Computed values

| crystal | symmetry | functional | remark | result |
|---|---|---|---|---|
| LaRhGa3 | I4mm | DFT (r2SCAN) | - | cell volume (Z = 2) 197.9 Å³; volume per atom 19.79 Å³ |
| NNb2Zn | P6_3/mmc, hexagonal | DFT (PBEsol) | - | volume of the conventional unit cell 111.4 Å³; number of formula units Z 2 |
| Zr5Pb3Si | P63/mcm | DFT (r2SCAN) | - | unit cell volume (18 atoms) 396.5 Å³ |
| Na2SSe3SnZr | Pm, monoclinic | SevenNet-l3i5 (machine-learned potential) | - | volume of the conventional unit cell (8 atoms) 201.6 Å³ |
| bct Sn | I4/mmm, tetragonal | DFT (r2SCAN) | doubtful | unit cell volume (2 atoms) 54.25 Å³ |
| NbAu2 | P6/mmm | rev-vdW-DF2 | - | volume of the unit cell 51.90 Å³; number of atoms in the cell 3; volume per atom 17.30 Å³ |
| HgZn3S3Se | P3m1 | DFT-LDA | - | unit cell volume 164.5 Å³; number of formula units Z 1 |
| cubic K3Sb | Fm-3m | PET-MAD-S 1.6 (machine-learned potential) | - | conventional cell volume 598.6 Å³; number of atoms in the cell 16 |
| ε1-Cu3Ge | Pmmn | DFT (PBEsol) | - | cell volume V 97.77 Å³; number of formula units Z 2; volume per atom 12.22 Å³ |
| hexagonal FeGe | - | DFT (r2SCAN) | - | unit-cell volume (6 atoms) 87.84 Å³ |
| Al2As4B4PSb | Cm, monoclinic | DFT-LDA | - | cell volume V 394.6 Å³; number of formula units Z 2 |
| B4NbTa2Ti | P2/m, monoclinic | DFT (PBEsol) | - | conventional cell volume (Z = 1) 93.84 Å³ |
| PtS4Ti | P2/m, monoclinic | PBE+D3(BJ) | - | cell volume (6 atoms) 109.4 Å³; volume per atom 18.23 Å³ |
| CoF3 | I4/mmm, tetragonal | r2SCAN+U | - | unit cell volume (Z = 8) 409.0 Å³; volume per atom 12.78 Å³ |
| CN3V2Zr2 | Cmmm, orthorhombic | MACE-MPA-0 (machine-learned potential) | - | cell volume (Z = 2) 172.8 Å³ |
| ScSiTe | P-3m1, trigonal | DFT (r2SCAN) | - | unit cell volume (Z = 2) 149.9 Å³ |
| Ge5Hf4V2 | Ibam, orthorhombic | DFT (PBEsol) | - | unit cell volume 723.2 Å³; number of atoms in the cell 44 |
| calcite-type CMgO3 | - | PBE+D3 | - | unit cell volume (hexagonal axes, 30 atoms) 285.2 Å³ |
| Na2ZnSiSe4 | I-4 | r2SCAN+rVV10 | - | unit cell volume 399.7 Å³; number of atoms in the cell 16; volume per atom 24.98 Å³ |
| α-N2SZr2 | - | PET-OMat-S (machine-learned potential) | - | cell volume (Z = 1) 73.43 Å³ |
| TaMn4Al3 | P4/mmm | hybrid DFT (HSE06) | doubtful | cell volume (Z = 1) 125.6 Å³ |
| SnHg3Se4 | I-42m | hybrid DFT (HSE06) | - | volume of the unit cell 506.1 Å³; number of formula units Z 2; volume per atom 31.63 Å³ |
| beta′-AuZn | - | DFT (r2SCAN) | - | conventional cell volume (Z = 1) 31.20 Å³ |
| Fe9ScW2 | R-3m, rhombohedral | DFT (r2SCAN) | - | unit cell volume (hexagonal axes) 473.4 Å³; number of formula units Z 3 |
| BiNbO5Pd | Pm, monoclinic | r2SCAN+rVV10 | - | cell volume 117.0 Å³; number of atoms in the cell 8 |
| Pb4SSe3 | P4/mmm, tetragonal | r2SCAN+rVV10 | - | unit cell volume 226.2 Å³; number of formula units Z 1; volume per atom 28.28 Å³ |
| Mn2Rh3As | P-3m1 | PET-OMat-S (machine-learned potential) | - | unit cell volume 85.56 Å³; number of formula units Z 1 |
| zinc blende PoZn | - | r2SCAN+SOC | - | unit cell volume 256.7 Å³; number of formula units Z 4; volume per atom 32.08 Å³ |
| Bi16CuO56Zr15 | P1, triclinic | DFT (r2SCAN) | - | volume of the conventional unit cell (Z = 1) 1294 Å³; volume per atom 14.71 Å³ |
| BeCdTe4Zn2 | Cm, monoclinic | DFT (PBEsol) | - | cell volume (16 atoms) 444.7 Å³; volume per atom 27.79 Å³ |
| antifluorite Li2O | - | DFT (PBEsol) | - | conventional cell volume 95.88 Å³; number of atoms in the cell 12; volume per atom 7.990 Å³ |
| Pd5TeTl | P4/mmm, tetragonal | DFT (r2SCAN) | - | volume of the unit cell 125.1 Å³; number of atoms in the cell 7; volume per atom 17.87 Å³ |